SrPdF4 (space group P42/mmc) was studied in r²SCAN, where its total spin moment per formula unit equals 0.00 μB.
AlOCl (space group Pca21) was studied in r²SCAN, where its total spin moment per formula unit equals 0.00 μB.
Within r²SCAN, NaLaO2 (space group P4/nmm) is found to have a total spin moment per formula unit of 0.00 μB.
Within r²SCAN, C₄Sc₃V (space group Immm, orthorhombic) is found to have a total spin moment per formula unit of 0.00 μB.
OSeV (space group C2/m, monoclinic) was studied in r2SCAN+rVV10 (remark: the magnetic order is undecided), where its total spin moment per formula unit equals 1.00 μB.
Within r²SCAN, Cs3KNiO4 (space group Cm) (remark: another spin order may be lower) is found to have a total spin moment per formula unit of 2.00 μB.
CuFeSn (space group Cmcm, orthorhombic) was studied in HSE06, where its total spin moment per formula unit equals 0.00 μB.
MnRu2PdCo2 (space group P4mm) was studied in r2SCAN+rVV10 (remark: not the ground state; doubtful: it relaxed to a cell whose proportions differ from the given one's by over 8%), where its total spin moment per formula unit equals 11.83 μB.
Within r²SCAN, In2SnB6O12 (space group R-3) is found to have a total spin moment per formula unit of 0.00 μB.
NaCu3I4 (space group P-43m) was studied in r2SCAN+rVV10, where its total spin moment per formula unit equals 0.00 μB.
C₃Cr₂V₂ (space group R-3m, rhombohedral) was studied in r²SCAN, where its total spin moment per formula unit equals 0.00 μB.
CrGaGe₃Ru₈Ti₃ (space group Pm-3m, cubic) was studied in r²SCAN, where its total spin moment per formula unit equals 0.00 μB.
Within r2SCAN+rVV10, CMn₅P₂ (space group C2/m, monoclinic) is found to have a total spin moment per formula unit of 0.00 μB.
Cu₂Si₃Sr₃ (space group Amm2, orthorhombic) was studied in PBEsol, where its total spin moment per formula unit equals 0.00 μB.
Within r²SCAN, NbFeCoZn (space group F-43m) is found to have a total spin moment per formula unit of 0.00 μB.
InRbTe₂ (space group I-4m2, tetragonal) was studied in r2SCAN+rVV10, where its total spin moment per formula unit equals 0.00 μB.